{"compound": "RbCuScBr₆", "space_group": "P1", "method": "r²SCAN+U+rVV10", "formation energy from the elements [eV per atom]": -1.4}
{"compound": "BaGeSe₂", "space_group": "Pmc2₁", "method": "r²SCAN+rVV10", "occupied Se 4p band center relative to the valence band maximum [eV]": -1.93}
{"compound": "Cu4Ge", "space_group": "P4/nbm", "method": "PBEsol", "reflectivity R(λ = 589 nm) [%]": 72.91, "index of refraction n for 589 nm light": 2.126, "589 nm extinction coefficient": 4.649, "index of refraction n for 193 nm light": 0.843, "193 nm extinction coefficient": 2.012}
{"compound": "La₄TiO₄Se₄", "space_group": "C2/m", "system": "conduction electrons", "method": "r²SCAN+SOC", "remark": "The undoped crystal's own electrons and holes change the coefficient by 10 μV/K or more up to 10¹⁸ per cm³ at 600 K and up to 10¹⁹ at 900 K, and the second set's often at heavier doping and lower temperature too. Those values hang on the gap, and on giving electrons and holes the same relaxation time. r2SCAN usually makes a gap too narrow. HSE06 gives these bands a gap of 1.42 eV", "thermopower at 600 K for a doping level of 1e+19 cm⁻³ [μV K⁻¹]": -447, "thermopower at 600 K for a doping level of 1e+20 cm⁻³ [μV K⁻¹]": -246, "thermopower at 600 K for a doping level of 1e+21 cm⁻³ [μV K⁻¹]": -29}